Calculated properties

r²SCAN predicts that TaW2Fe9 [No. 166] has a mean atoms-in-molecules (AIM) basin volume for Ta of 15.7 Å3, a mean atoms-in-molecules (AIM) basin volume for W of 16.6 Å3 and a mean atoms-in-molecules (AIM) basin volume for Fe of 11.7 Å3.

r2SCAN+rVV10 predicts that Ag3NbF8 [No. 21] has a mean atoms-in-molecules (AIM) basin volume for Ag of 22.6 Å3, a mean atoms-in-molecules (AIM) basin volume for Nb of 8.6 Å3 and a mean atoms-in-molecules (AIM) basin volume for F of 15.9 Å3.

r²SCAN gives CoRh6Ir [No. 123] a mean atoms-in-molecules (AIM) basin volume for Co of 10.3 Å3, a mean atoms-in-molecules (AIM) basin volume for Rh of 13.8 Å3 and a mean atoms-in-molecules (AIM) basin volume for Ir of 15.1 Å3.

r²SCAN predicts that Ta4Mo [I4/mmm] has a mean atoms-in-molecules (AIM) basin volume for Ta of 17.3 Å3 and a mean atoms-in-molecules (AIM) basin volume for Mo of 18.0 Å3.

r²SCAN gives LiCaAlN2 [No. 14] a mean atoms-in-molecules (AIM) basin volume for Li of 3.0 Å3, a mean atoms-in-molecules (AIM) basin volume for Ca of 11.9 Å3, a mean atoms-in-molecules (AIM) basin volume for Al of 4.0 Å3 and a mean atoms-in-molecules (AIM) basin volume for N of 19.0 Å3.

r2SCAN+rVV10 predicts that Ba4NTe2 [No. 139] has a mean atoms-in-molecules (AIM) basin volume for Ba of 30.1 Å3, a mean atoms-in-molecules (AIM) basin volume for N of 18.8 Å3 and a mean atoms-in-molecules (AIM) basin volume for Te of 57.7 Å3.

r²SCAN predicts that hexagonal La(OH)3 [P63/m] has a mean atoms-in-molecules (AIM) basin volume for La of 17.4 Å3, a mean atoms-in-molecules (AIM) basin volume for O of 14.7 Å3 and a mean atoms-in-molecules (AIM) basin volume for H of 3.3 Å3.

r²SCAN predicts that Ba3AgGa2 [No. 65] has a mean atoms-in-molecules (AIM) basin volume for Ba of 30.0 Å3, a mean atoms-in-molecules (AIM) basin volume for Ag of 37.3 Å3 and a mean atoms-in-molecules (AIM) basin volume for Ga of 37.9 Å3.